Calculated properties

KTaN2 in I-42d
functional: LAK
volume of the conventional unit cell (16 atoms): 298.7 Å³
volume per atom: 18.67 Å³

Sm3AlO6 in R-3
functional: r2SCAN
unit cell volume (hexagonal axes, Z = 6): 838.2 Å³